Computed values

rev-vdW-DF2 run on Sr2IrZn (R3m) finished: total magnetic moment = 0.00 μB/formula unit
DFT-PBE run on tetragonal CaFeSi (No. 129) finished: magnetic moment = 0.00 μB per formula unit
r2SCAN+U run on orthorhombic CaCuF4 (No. 30) finished: magnetic moment per formula unit = 1.00 μB
DFT-PBEsol run on rhombohedral LaAlF6 (No. 166) finished: total spin moment = 0.00 μB per formula unit
r2SCAN+rVV10 run on AuF3 (C2/c) finished: total spin moment = 0.00 μB per formula unit
r2SCAN+U run on NiSeO2 (P1) finished: magnetic moment = 0.00 μB per formula unit
DFT-r2SCAN run on tetragonal BaAc2MgO5 (No. 140) finished: total spin moment = 0.00 μB per formula unit
r2SCAN+SOC run on MoCo5 (P-62m) (remark: doubtful) finished: total spin moment per formula unit = 6.51 μB